Simulation summary

Within PET-OMAD-S (machine-learned potential), the Ag$_{4}$Al$_{7}$(100) surface in C2/m (t$_{film}$ = 9.1 Å) is found to have a surface energy of 1.00 J/m².